{"compound": "intermetallic SrPtIn4", "space_group": "Cmcm", "method": "G₀W₀@r2SCAN", "lifetime of electrons at 2 eV by G0W0 [fs]": 12.37, "inelastic mean free path of electrons at 2 eV by G0W0 [nm]": 7.0, "inelastic mean free path of electrons at 5 eV by G0W0 [nm]": 1.4, "lifetime of holes at 2 eV by G0W0 [fs]": 7.4, "inelastic mean free path of holes at 2 eV by G0W0 [nm]": 3.6}
{"compound": "intermetallic ScPd", "space_group": "Pm-3m", "method": "G₀W₀@r2SCAN", "lifetime of electrons at 2 eV by G0W0 [fs]": 3.4, "inelastic mean free path of electrons at 2 eV by G0W0 [nm]": 1.2, "inelastic mean free path of electrons at 5 eV by G0W0 [nm]": 0.5, "lifetime of holes at 2 eV by G0W0 [fs]": 4.6, "inelastic mean free path of holes at 2 eV by G0W0 [nm]": 3.3}